| Crystal | Symmetry | System | Theory | Remark | Result |
|---|---|---|---|---|---|
| potassium sodium iron oxide KNa2FeO3 | Pnma | - | r2SCAN+U | - | electron m* (∥ b) 0.67 m0; effective electron mass in the c direction 0.86 m0; electron m* (∥ a) 0.88 m0 |
| CrMoSe2S2 | P-6m2 | - | r2SCAN+rVV10 | - | bulk/shear modulus ratio 1.56; longitudinal acoustic velocity 4.05 km/s; shear-wave speed cs 2.38 km/s; average acoustic velocity 2.64 km/s; TD 295 K; minimal lattice thermal conductivity (k_min) 0.69 W m⁻¹ K⁻¹ |
| BaB2C8 | Cm | temperature: 300 | DFT-r2SCAN | - | four-phonon contribution to the total scattering rate of heat-carrying phonons at 300 K (BTE, r2SCAN) 4.3 %; phonon mean free path at 50% cumulative lattice thermal conductivity at 300 K (BTE, r2SCAN) 42.3 nm |
| strontium copper indium sulfide SrCu3InS4 | Ama2 | - | DFT-HSE06 | - | photon energy at which the absorption coefficient reaches 10 μm⁻¹ 2.922 eV; optical reflectance for 589 nm light 22.77 %; optical constant n at 589 nm 2.826; absorption index k at 589 nm 0.015; optical constant n at 193 nm 2.513; absorption index k at 193 nm 1.528 |
| SnFe2Sr2BaO9 | P-3m1 | - | DFT-r2SCAN | - | net magnetization 0.53 μB/atom |
| groatite (NaCaMn2H2P3O12) | - | - | r2SCAN+U | - | vibrational free energy at 50 K 104 meV per atom; vibrational free energy at 100 K 103 meV per atom; vibrational free energy at 200 K 95 meV per atom; vibrational free energy at 298 K 81 meV per atom; vibrational free energy at 600 K 8 meV per atom; vibrational free energy at 1000 K -139 meV per atom |
| diamond cubic Si | Fd-3m | Ge on Si's site next to interstitial H | DFT-HSE06 | - | transition level ε(-/+) measured from the VBM 0.73 eV; transition level ε(-/+) measured down from the CBM 0.42 eV |
| YMgPt | Pnma | - | DFT-r2SCAN | - | electronic density of states at the Fermi level N(EF) 0.49 per eV per atom |
| BZO | I4/mcm | substitutional Y on the Ba site (YBa), substituted fraction x = 1/8 | vdW-DF3-opt1 | doubtful: it includes the strain energy of another functional's geometry | substitutional energy 1.41 eV |
| cesium potassium plutonium oxide Cs2KPu3O12 | R-3m | - | DFT-r2SCAN | - | average electron effective mass 2.20 m0 |
| intermetallic Bi2Pd | Pa-3 | neutral antisite Bi on the Pd sublattice (BiPd), 24-atom simulation cell, Bi-rich chemical potentials | MACE-MPA-0 (machine-learned potential) | - | defect formation enthalpy ΔHf 0.70 eV |
| K3VO(CO3)(O2)2 | Cm | - | DFT-r2SCAN | - | frequency of the highest polar LO mode 1628 1/cm |